DFT results

crystal; symmetry; method; distance to the next valence band [eV]
B8O; No. 6; r2SCAN meta-GGA; 0.59
Ca2SnS4; No. 40; r2SCAN+rVV10; 0.00
C12H22O6Zn; P-1; r2SCAN+rVV10; 0.13
sodium iodate; No. 62; r2SCAN meta-GGA; 0.00
AlNb(PO4)2(SO4); No. 9; r2SCAN meta-GGA; 0.15
K3Mg2CdF9; No. 164; r2SCAN meta-GGA; 0.00
SrLaCuSe2S; Cmcm; r2SCAN+rVV10; 0.00
CsCaPmCl6; No. 163; r2SCAN+rVV10; 0.00
Sr2CaMoO6; No. 225; r2SCAN meta-GGA; 0.00
RbH2PO3S; No. 8; r2SCAN meta-GGA; 0.00
Sr3GaN3; No. 160; r2SCAN meta-GGA; 0.00
Rb2TlAlSb2; Ibam; r2SCAN+rVV10; 0.31